* Ag0.125Mg0.875Te in P6_3mc, substitutionally disordered alloy: r²SCAN+rVV10 average nearest-neighbor distance d(Mg–Te) 2.79 Å, average nearest-neighbor distance d(Ag–Te) 2.76 Å
* Cu2Hg0.25Co0.75SnS4 in I-42m, substitutionally disordered alloy: r2SCAN average nearest-neighbor distance d(Hg–S) 2.54 Å, average nearest-neighbor distance d(Co–S) 2.29 Å
* In0.1Sc0.9NbO4 in P2/c, substitutionally disordered alloy: r2SCAN average nearest-neighbor distance d(Sc–O) 2.12 Å, average nearest-neighbor distance d(In–O) 2.16 Å
* Zr0.758Sn0.242Se2 in P-3m1, substitutionally disordered alloy: r²SCAN+rVV10 average nearest-neighbor distance d(Sn–Se) 2.71 Å, average nearest-neighbor distance d(Zr–Se) 2.70 Å